Simulation summary

At the r2SCAN+rVV10 with HSE06 band edges level, substitutional yttrium on the barium site (Y_Ba) in B1 barium sulphide (in the growth regime where the defect forms most readily) shows a charge-state +1 formation energy (E_F at the VB maximum) of -2.56 eV and a charge-state 0 formation energy (E_F at the VB maximum) of 0.52 eV.
According to BEEF-vdW, AlFe5Ni6 (space group Immm, #71) (+1.5% uniaxial deformation along [001]) has a near-Fermi-level density of states (DOS, window half-width ≈ 0.4 eV) of 0.745 states/eV per atom, a spin polarization near the Fermi level of -44.13 % and a largest local magnetic moment (spin contribution) of 2.655 Bohr magnetons.
According to r2SCAN meta-GGA, BiFNiO2 (space group Cc, #9) has a calculated band gap of 2.06 eV.
At the r2SCAN shifted to the HSE06 gap level, double perovskite lanthanum magnesium titanate shows a photon energy hν at the 1 per micron onset of direct absorption of 5.09 eV, a calculated excess of the optical onset over the energy gap of 0.15 eV, a photon energy hν at the 10 per micron onset of direct absorption of 5.26 eV, a direct optical absorption coefficient α at λ = 589 nm of 0.00 per μm and an ideal solar cell efficiency η (thickness L = 0.5 μm, direct absorption) of 0.0 %.